Simulation summary

MnNi4 (I4/m, #87) by r²SCAN (remark: the crystal is unstable) -> negative of the reaction energy (−ΔEr) with solid S 1.70 eV per S atom